Na3PuTe6Y2 in C2/m, no. 12 was studied in r2SCAN+rVV10, where its distance to the next valence band of its spin equals 0.04 eV.